First-principles data

When ZnAl2Se3S (P1) is calculated with r2SCAN meta-GGA, the vibrational contribution to the entropy at 50 K is 23.8 J/(mol K), the vibrational contribution to the entropy at 100 K is 70.7 J/(mol K), the vibrational contribution to the entropy at 200 K is 152.6 J/(mol K), the vibrational contribution to the entropy at 298 K is 212.1 J/(mol K), the vibrational contribution to the entropy at 600 K is 326.9 J/(mol K) and the vibrational contribution to the entropy at 1000 K is 414.4 J/(mol K).
We ran r²SCAN+U on Ba₃MnSb₂O₉ (C2/c, No. 15) and found that its vibrational contribution to the entropy at 50 K is 39 J/(mol K), its vibrational contribution to the entropy at 100 K is 120 J/(mol K), its vibrational contribution to the entropy at 200 K is 267 J/(mol K), its vibrational contribution to the entropy at 298 K is 380 J/(mol K), its vibrational contribution to the entropy at 600 K is 612 J/(mol K) and its vibrational contribution to the entropy at 1000 K is 796 J/(mol K).
When TlSc₂F₇ (Cmmm, No. 65) is calculated with r2SCAN meta-GGA, the vibrational contribution to the entropy at 50 K is 37 J/(mol K), the vibrational contribution to the entropy at 100 K is 95 J/(mol K), the vibrational contribution to the entropy at 200 K is 198 J/(mol K), the vibrational contribution to the entropy at 298 K is 277 J/(mol K), the vibrational contribution to the entropy at 600 K is 437 J/(mol K) and the vibrational contribution to the entropy at 1000 K is 561 J/(mol K).
When Na2C3O2 (C2/c) is calculated with r2SCAN meta-GGA, the vibrational contribution to the entropy at 50 K is 10.5 J/(mol K), the vibrational contribution to the entropy at 100 K is 42.7 J/(mol K), the vibrational contribution to the entropy at 200 K is 102.9 J/(mol K), the vibrational contribution to the entropy at 298 K is 148.4 J/(mol K), the vibrational contribution to the entropy at 600 K is 242.9 J/(mol K) and the vibrational contribution to the entropy at 1000 K is 322.7 J/(mol K).
We ran r2SCAN meta-GGA on Sr₂SnO₂Se₂ (C2/m, No. 12) and found that its vibrational contribution to the entropy at 50 K is 26.6 J/(mol K), its vibrational contribution to the entropy at 100 K is 81.2 J/(mol K), its vibrational contribution to the entropy at 200 K is 167.3 J/(mol K), its vibrational contribution to the entropy at 298 K is 226.8 J/(mol K), its vibrational contribution to the entropy at 600 K is 341.6 J/(mol K) and its vibrational contribution to the entropy at 1000 K is 429.1 J/(mol K).
We ran r²SCAN+U on BaNi₃V₂O₈(OH)₂ (R3̄m, No. 166) and found that its vibrational contribution to the entropy at 50 K is 36 J/(mol K), its vibrational contribution to the entropy at 100 K is 101 J/(mol K), its vibrational contribution to the entropy at 200 K is 234 J/(mol K), its vibrational contribution to the entropy at 298 K is 344 J/(mol K), its vibrational contribution to the entropy at 600 K is 590 J/(mol K) and its vibrational contribution to the entropy at 1000 K is 797 J/(mol K).
We ran r²SCAN+rVV10 on SbAsP₂ (Cm, No. 8) and found that its vibrational contribution to the entropy at 50 K is 18.0 J/(mol K), its vibrational contribution to the entropy at 100 K is 47.2 J/(mol K), its vibrational contribution to the entropy at 200 K is 94.8 J/(mol K), its vibrational contribution to the entropy at 298 K is 129.2 J/(mol K), its vibrational contribution to the entropy at 600 K is 195.2 J/(mol K) and its vibrational contribution to the entropy at 1000 K is 245.2 J/(mol K).
We ran r2SCAN meta-GGA on AgCuHgSiS4 (I-4) and found that its vibrational contribution to the entropy at 50 K is 52.0 J/(mol K), its vibrational contribution to the entropy at 100 K is 112.0 J/(mol K), its vibrational contribution to the entropy at 200 K is 206.4 J/(mol K), its vibrational contribution to the entropy at 298 K is 274.4 J/(mol K), its vibrational contribution to the entropy at 600 K is 405.6 J/(mol K) and its vibrational contribution to the entropy at 1000 K is 505.6 J/(mol K).
We ran r²SCAN+U on MgFeV(P2O7)2 (P1) and found that its vibrational contribution to the entropy at 50 K is 17 J/(mol K), its vibrational contribution to the entropy at 100 K is 71 J/(mol K), its vibrational contribution to the entropy at 200 K is 200 J/(mol K), its vibrational contribution to the entropy at 298 K is 315 J/(mol K), its vibrational contribution to the entropy at 600 K is 592 J/(mol K) and its vibrational contribution to the entropy at 1000 K is 834 J/(mol K).
When C₁₂H₁₄CuN₄O₅ (C2, No. 5) is calculated with r²SCAN+rVV10, the vibrational contribution to the entropy at 50 K is 40 J/(mol K), the vibrational contribution to the entropy at 100 K is 115 J/(mol K), the vibrational contribution to the entropy at 200 K is 256 J/(mol K), the vibrational contribution to the entropy at 298 K is 382 J/(mol K), the vibrational contribution to the entropy at 600 K is 709 J/(mol K) and the vibrational contribution to the entropy at 1000 K is 1037 J/(mol K).
We ran r²SCAN+rVV10 on LiBaAs (P6̄m2, No. 187) and found that its vibrational contribution to the entropy at 50 K is 15.9 J/(mol K), its vibrational contribution to the entropy at 100 K is 42.0 J/(mol K), its vibrational contribution to the entropy at 200 K is 80.4 J/(mol K), its vibrational contribution to the entropy at 298 K is 106.8 J/(mol K), its vibrational contribution to the entropy at 600 K is 156.9 J/(mol K) and its vibrational contribution to the entropy at 1000 K is 194.4 J/(mol K).
When C₃H₄LiN₇O (P1̄, No. 2) is calculated with r²SCAN+rVV10, the vibrational contribution to the entropy at 50 K is 16 J/(mol K), the vibrational contribution to the entropy at 100 K is 51 J/(mol K), the vibrational contribution to the entropy at 200 K is 117 J/(mol K), the vibrational contribution to the entropy at 298 K is 174 J/(mol K), the vibrational contribution to the entropy at 600 K is 326 J/(mol K) and the vibrational contribution to the entropy at 1000 K is 480 J/(mol K).
We ran r2SCAN meta-GGA on HoNiC₂ (Amm2, No. 38) and found that its vibrational contribution to the entropy at 50 K is 6.0 J/(mol K), its vibrational contribution to the entropy at 100 K is 23.6 J/(mol K), its vibrational contribution to the entropy at 200 K is 57.2 J/(mol K), its vibrational contribution to the entropy at 298 K is 84.8 J/(mol K), its vibrational contribution to the entropy at 600 K is 142.8 J/(mol K) and its vibrational contribution to the entropy at 1000 K is 190.4 J/(mol K).
When Cs₄Mg₃H₁₀ (Cmce, No. 64) is calculated with r2SCAN meta-GGA, the vibrational contribution to the entropy at 50 K is 68 J/(mol K), the vibrational contribution to the entropy at 100 K is 146 J/(mol K), the vibrational contribution to the entropy at 200 K is 258 J/(mol K), the vibrational contribution to the entropy at 298 K is 348 J/(mol K), the vibrational contribution to the entropy at 600 K is 563 J/(mol K) and the vibrational contribution to the entropy at 1000 K is 755 J/(mol K).
We ran r²SCAN+rVV10 on MgZnSe₂ (P4̄m2, No. 115) and found that its vibrational contribution to the entropy at 50 K is 18.0 J/(mol K), its vibrational contribution to the entropy at 100 K is 49.2 J/(mol K), its vibrational contribution to the entropy at 200 K is 100.8 J/(mol K), its vibrational contribution to the entropy at 298 K is 136.8 J/(mol K), its vibrational contribution to the entropy at 600 K is 204.0 J/(mol K) and its vibrational contribution to the entropy at 1000 K is 254.4 J/(mol K).
We ran r2SCAN meta-GGA on RbBa₂BiO₅ (Immm, No. 71) and found that its vibrational contribution to the entropy at 50 K is 36.9 J/(mol K), its vibrational contribution to the entropy at 100 K is 99.9 J/(mol K), its vibrational contribution to the entropy at 200 K is 202.5 J/(mol K), its vibrational contribution to the entropy at 298 K is 277.2 J/(mol K), its vibrational contribution to the entropy at 600 K is 423.0 J/(mol K) and its vibrational contribution to the entropy at 1000 K is 534.6 J/(mol K).
We ran r2SCAN meta-GGA on MgZrIrIn (F4̄3m, No. 216) and found that its vibrational contribution to the entropy at 50 K is 14.4 J/(mol K), its vibrational contribution to the entropy at 100 K is 46.8 J/(mol K), its vibrational contribution to the entropy at 200 K is 99.6 J/(mol K), its vibrational contribution to the entropy at 298 K is 135.6 J/(mol K), its vibrational contribution to the entropy at 600 K is 202.8 J/(mol K) and its vibrational contribution to the entropy at 1000 K is 253.2 J/(mol K).
We ran r2SCAN meta-GGA on lanthanum molybdenum sulfide (LaMo6S8) (R3̄, No. 148) and found that its vibrational contribution to the entropy at 50 K is 30 J/(mol K), its vibrational contribution to the entropy at 100 K is 104 J/(mol K), its vibrational contribution to the entropy at 200 K is 262 J/(mol K), its vibrational contribution to the entropy at 298 K is 386 J/(mol K), its vibrational contribution to the entropy at 600 K is 630 J/(mol K) and its vibrational contribution to the entropy at 1000 K is 818 J/(mol K).
We ran r2SCAN meta-GGA on CuRu₃O₁₂ (R3c, No. 161) and found that its vibrational contribution to the entropy at 50 K is 83 J/(mol K), its vibrational contribution to the entropy at 100 K is 176 J/(mol K), its vibrational contribution to the entropy at 200 K is 323 J/(mol K), its vibrational contribution to the entropy at 298 K is 434 J/(mol K), its vibrational contribution to the entropy at 600 K is 667 J/(mol K) and its vibrational contribution to the entropy at 1000 K is 858 J/(mol K).
When AuAlTe (C2/m, No. 12) is calculated with r²SCAN+rVV10, the vibrational contribution to the entropy at 50 K is 21.0 J/(mol K), the vibrational contribution to the entropy at 100 K is 49.2 J/(mol K), the vibrational contribution to the entropy at 200 K is 89.7 J/(mol K), the vibrational contribution to the entropy at 298 K is 116.7 J/(mol K), the vibrational contribution to the entropy at 600 K is 167.1 J/(mol K) and the vibrational contribution to the entropy at 1000 K is 205.2 J/(mol K).
When W₃Mo (Fm3̄m, No. 225) is calculated with r2SCAN meta-GGA, the vibrational contribution to the entropy at 50 K is 7.2 J/(mol K), the vibrational contribution to the entropy at 100 K is 35.6 J/(mol K), the vibrational contribution to the entropy at 200 K is 88.0 J/(mol K), the vibrational contribution to the entropy at 298 K is 124.4 J/(mol K), the vibrational contribution to the entropy at 600 K is 191.6 J/(mol K) and the vibrational contribution to the entropy at 1000 K is 242.4 J/(mol K).
When YZn₁₂ (I4/mmm, No. 139) is calculated with r2SCAN meta-GGA, the vibrational contribution to the entropy at 50 K is 58 J/(mol K), the vibrational contribution to the entropy at 100 K is 183 J/(mol K), the vibrational contribution to the entropy at 200 K is 370 J/(mol K), the vibrational contribution to the entropy at 298 K is 493 J/(mol K), the vibrational contribution to the entropy at 600 K is 714 J/(mol K) and the vibrational contribution to the entropy at 1000 K is 879 J/(mol K).
When HfAu₃ (Pmmn, No. 59) is calculated with r2SCAN meta-GGA, the vibrational contribution to the entropy at 50 K is 32.4 J/(mol K), the vibrational contribution to the entropy at 100 K is 82.0 J/(mol K), the vibrational contribution to the entropy at 200 K is 145.2 J/(mol K), the vibrational contribution to the entropy at 298 K is 184.0 J/(mol K), the vibrational contribution to the entropy at 600 K is 253.2 J/(mol K) and the vibrational contribution to the entropy at 1000 K is 304.0 J/(mol K).
When Ba₂OI₂ (Ibam, No. 72) is calculated with r²SCAN+rVV10, the vibrational contribution to the entropy at 50 K is 50.5 J/(mol K), the vibrational contribution to the entropy at 100 K is 108.0 J/(mol K), the vibrational contribution to the entropy at 200 K is 181.0 J/(mol K), the vibrational contribution to the entropy at 298 K is 227.5 J/(mol K), the vibrational contribution to the entropy at 600 K is 312.5 J/(mol K) and the vibrational contribution to the entropy at 1000 K is 376.0 J/(mol K).
We ran r²SCAN+rVV10 on (NH₄)₂SrFe(CN)₆·2H₂O (C2/c, No. 15) and found that its vibrational contribution to the entropy at 50 K is 48 J/(mol K), its vibrational contribution to the entropy at 100 K is 144 J/(mol K), its vibrational contribution to the entropy at 200 K is 327 J/(mol K), its vibrational contribution to the entropy at 298 K is 477 J/(mol K), its vibrational contribution to the entropy at 600 K is 801 J/(mol K) and its vibrational contribution to the entropy at 1000 K is 1086 J/(mol K).
We ran r2SCAN meta-GGA on Ag₂PdF₅ (C2/c, No. 15) and found that its vibrational contribution to the entropy at 50 K is 37.6 J/(mol K), its vibrational contribution to the entropy at 100 K is 97.6 J/(mol K), its vibrational contribution to the entropy at 200 K is 192.8 J/(mol K), its vibrational contribution to the entropy at 298 K is 260.0 J/(mol K), its vibrational contribution to the entropy at 600 K is 391.2 J/(mol K) and its vibrational contribution to the entropy at 1000 K is 491.2 J/(mol K).
When K₃O(NO₂) (I4cm, No. 108) is calculated with r2SCAN meta-GGA, the vibrational contribution to the entropy at 50 K is 31.5 J/(mol K), the vibrational contribution to the entropy at 100 K is 89.6 J/(mol K), the vibrational contribution to the entropy at 200 K is 174.3 J/(mol K), the vibrational contribution to the entropy at 298 K is 231.0 J/(mol K), the vibrational contribution to the entropy at 600 K is 339.5 J/(mol K) and the vibrational contribution to the entropy at 1000 K is 424.2 J/(mol K).
When AgCuF₆ (P312, No. 149) is calculated with r2SCAN meta-GGA, the vibrational contribution to the entropy at 50 K is 11.2 J/(mol K), the vibrational contribution to the entropy at 100 K is 45.6 J/(mol K), the vibrational contribution to the entropy at 200 K is 120.8 J/(mol K), the vibrational contribution to the entropy at 298 K is 182.4 J/(mol K), the vibrational contribution to the entropy at 600 K is 308.8 J/(mol K) and the vibrational contribution to the entropy at 1000 K is 408.0 J/(mol K).
When SrLaCoO₄ (Cmcm, No. 63) is calculated with r²SCAN+U, the vibrational contribution to the entropy at 50 K is 8.4 J/(mol K), the vibrational contribution to the entropy at 100 K is 37.1 J/(mol K), the vibrational contribution to the entropy at 200 K is 100.1 J/(mol K), the vibrational contribution to the entropy at 298 K is 152.6 J/(mol K), the vibrational contribution to the entropy at 600 K is 261.8 J/(mol K) and the vibrational contribution to the entropy at 1000 K is 347.9 J/(mol K).
When Ba₂ScHO₃ (I4mm, No. 107) is calculated with r2SCAN meta-GGA, the vibrational contribution to the entropy at 50 K is 16.8 J/(mol K), the vibrational contribution to the entropy at 100 K is 53.2 J/(mol K), the vibrational contribution to the entropy at 200 K is 117.6 J/(mol K), the vibrational contribution to the entropy at 298 K is 168.7 J/(mol K), the vibrational contribution to the entropy at 600 K is 275.1 J/(mol K) and the vibrational contribution to the entropy at 1000 K is 360.5 J/(mol K).
When Ba2YTaO6 (I4/m) is calculated with r2SCAN meta-GGA, the vibrational contribution to the entropy at 50 K is 26 J/(mol K), the vibrational contribution to the entropy at 100 K is 84 J/(mol K), the vibrational contribution to the entropy at 200 K is 185 J/(mol K), the vibrational contribution to the entropy at 298 K is 262 J/(mol K), the vibrational contribution to the entropy at 600 K is 419 J/(mol K) and the vibrational contribution to the entropy at 1000 K is 543 J/(mol K).
We ran r²SCAN+rVV10 on CsYCdTe₃ (Cmcm, No. 63) and found that its vibrational contribution to the entropy at 50 K is 61.2 J/(mol K), its vibrational contribution to the entropy at 100 K is 136.8 J/(mol K), its vibrational contribution to the entropy at 200 K is 231.0 J/(mol K), its vibrational contribution to the entropy at 298 K is 289.2 J/(mol K), its vibrational contribution to the entropy at 600 K is 392.4 J/(mol K) and its vibrational contribution to the entropy at 1000 K is 468.6 J/(mol K).